DFT results

According to HSE06, with r2SCAN's spin-orbit correction, ScGaN2 (Pmc21) (wavelength: 266, thickness: 1000, diameter: 30, bias: 2, gap: HSE06, bands: semilocal) has a theoretical band gap in the photodiode of 3.65 eV.